DFT results

DFT (r2SCAN) predicts that cubic TaKN2 (Fd-3m) has a unit-cell volume (Z = 8) of 693.3 Å³. DFT (PBEsol) predicts that orthorhombic CrAlZr6O2 (Amm2) has a cell volume of 327.9 Å³, a number of formula units Z of 2 and a volume per atom of 16.39 Å³. DFT-LDA predicts that hexagonal Sn2Al3RhLa3 (P-62m) has a unit cell volume (Z = 1) of 210.9 Å³. DFT (r2SCAN) predicts that tetragonal Ag5Ca9Si4 (P4/mmm) has a conventional cell volume of 512.8 Å³ and a number of formula units Z of 1.